DFT results

orthorhombic Ca₃AlSb₃ (Pnma, #62), absolute temperature 600 K
functional: r2SCAN+rVV10
median speed (heat carriers along the best direction): 1.6 km/s
median lifetime (heat carriers along the best direction): 5.3 ps